Crystal, Space group, Method, Remark, Result
orthorhombic Yb2MgF6, Cmce, DFT-r2SCAN, -, total spin moment 0.00 μB/formula unit
rhombohedral scandia, R-3c, DFT-HSE06, -, net magnetic moment 0.00 μB per formula unit
monoclinic bismuth(III) oxide, C2/m, DFT-r2SCAN, -, net moment 0.00 μB/formula unit
monoclinic Fe2VSe4, C2/m, DFT-r2SCAN, -, magnetic moment per formula unit 0.00 μB
defect chalcopyrite mercury thiogallate, I-4, r2SCAN+rVV10, -, magnetic moment per formula unit 0.00 μB
orthorhombic CeRuC2, Amm2, r2SCANh, -, total magnetic moment 0.00 μB per formula unit
rhombohedral Fe4Al3, R-3m, DFT-r2SCAN, -, magnetic moment 9.43 μB/formula unit
trigonal HgMn3Se3Te, P3m1, mTASK, not the ground state, net magnetic moment 15.00 μB/formula unit